{"compound": "O7Si2Zn3", "space_group": "P21, No. 4", "system": "temperature: 300", "method": "Boltzmann equation in PET-MAD, on a structure that the potential relaxed and DFT didn't", "MLIP-BTE fraction of phonon thermal conductivity arising from intermode tunneling at 300 K [%]": 4.00, "four-phonon scattering rate normalized to the total rate for heat-carrying phonons at 300 K (BTE with MLP force constants) [%]": 9.0, "phonon MFP at 50% of cumulative κL at 300 K from the Boltzmann transport equation with an MLIP [nm]": 56.3, "BTE-calculated a-axis lattice thermal conductivity κL at T = 300 K using a machine learning potential (MLP) [W/m-K]": 6.34, "κph,b (300 K, MLIP + BTE) [W/m-K]": 8.10, "c-axis lattice thermal conductivity at 300 K from the Boltzmann transport equation with a machine-learned potential [W/m-K]": 5.43}
{"compound": "HfSe2SnTe2", "space_group": "P-3m1, No. 164", "method": "rVV10", "electronic DOS in a window of about ±0.2 eV centered on the Fermi energy [states/eV per atom]": 0.188, "GH [GPa]": 16.48, "E_VRH [GPa]": 42.16, "C11 [GPa]": 79.10, "C12 [GPa]": 23.52, "C13 [GPa]": 16.55}
{"compound": "AlN", "system": "P on the Al site, under the most favorable growth conditions for the defect", "method": "r2SCAN with HSE06 band edges", "formation energy E_f of the defect with charge +2 for a Fermi level at the top of the valence band [eV]": -4.40, "formation energy E_f of the defect with charge +1 for a Fermi level at the top of the valence band [eV]": 0.37, "formation energy E_f of the defect with charge 0 for a Fermi level at the top of the valence band [eV]": 3.76, "formation energy E_f of the defect with charge -1 for a Fermi level at the top of the valence band [eV]": 8.66, "formation energy E_f of the defect with charge -2 for a Fermi level at the top of the valence band [eV]": 13.36, "formation energy E_f of the defect with charge -3 for a Fermi level at the top of the valence band [eV]": 19.02}
{"compound": "I-42d CuPN2(100) on P-3c1 Mg4Nb2O9(0001)", "method": "r2SCAN+rVV10", "shortest nearest-neighbour distance across the interface [Å]": 1.59, "interface dipole Δ [eV]": 2.25}
{"compound": "MgBe2N2", "space_group": "P-3m1", "method": "DFT-r2SCAN", "root-mean-square displacement of magnesium along the c axis at 298 K [Å]": 0.062, "rms displacement of Mg perpendicular to c at 298 K [Å]": 0.061, "root-mean-square displacement of beryllium along the c axis at 298 K [Å]": 0.064, "rms displacement of Be perpendicular to c at 298 K [Å]": 0.065, "root-mean-square displacement of nitrogen along the c axis at 298 K [Å]": 0.056, "rms displacement of N perpendicular to c at 298 K [Å]": 0.055}
{"compound": "Y2Pd", "space_group": "Pnma", "method": "DFT-r2SCAN", "shear modulus [GPa]": 20.4, "Young's modulus (Y) [GPa]": 55.2, "Poisson's ratio": 0.36, "volumetric mass density [g/cm^3]": 6.16, "bulk modulus (K) [GPa]": 63.6, "A^U": 0.32}
{"compound": "GaLu/a-Al2O3 interface", "method": "r2SCAN with HSE06 band edges", "remark": "a learned potential made the glass; doubtful", "p-type SBH [eV]": 4.854}
{"compound": "As4BeCdSi2", "space_group": "I-4, No. 82", "method": "DFT-r2SCAN", "bulk modulus (K) [GPa]": 74.9}
{"compound": "baddeleyite-type HfO2", "system": "defect pair of Lu on the Hf site and Lu on the Hf site", "method": "DFT-r2SCAN", "metastable trap level Et − Ev (-1/-2) [eV]": 0.27}
{"compound": "Cl5MnTl3", "space_group": "I4/mcm, No. 140", "method": "DFT-HSE06", "size of the largest magnetic moment inside any manganese atomic sphere [μB]": 4.32}
{"compound": "orthorhombic Sb2S3 (100) on tetragonal AlInAs2 (001) [zincblende (100)]", "method": "r2SCAN+rVV10", "work of separation (WoS) [J m-2]": 0.323, "shortest nearest-neighbour distance across the interface [Å]": 2.67, "interface dipole Δ [eV]": -0.448}
{"compound": "Cd5HgS3Se2Te", "space_group": "Cm, No. 8", "method": "DFT-PBEsol", "average volume per atom [Å^3/atom]": 27.5}
{"compound": "MnNa5O4", "space_group": "Pmn21, No. 31", "method": "r2SCAN+U and HSE06", "longitudinal piezoelectric e constant maximised over direction [C m⁻²]": 0.34, "max. longitudinal piezo coefficient d [pC/N]": 5.8, "largest piezoelectric shear constant d [pC/N]": 14.4, "absolute value of the hydrostatic piezoelectric modulus dh [pC/N]": 3.1, "highest longitudinal piezoelectric coefficient g [mV m/N]": 82.9, "(k_t²)_max [%]": 1.7}
{"compound": "O3SeSr", "space_group": "P21/c, No. 14", "system": "Li on the Sr site", "method": "r2SCAN+rVV10 with HSE06 band edges", "remark": "further charges may be stable", "no. of unpaired electrons for defect charge 0": 1, "no. of unpaired electrons for defect charge -1": 0.00}
{"compound": "ordered La2Si0.5Ge0.5S", "space_group": "I-4m2, No. 119", "method": "HSEsol", "calculated Eg [eV]": 0.00}
{"compound": "LiSrHg2F8", "space_group": "P-1", "method": "DFT-HSE06", "size of the largest magnetic moment inside any mercury atomic sphere [μB]": 0.16, "size of the largest magnetic moment inside any fluorine atomic sphere [μB]": 0.14}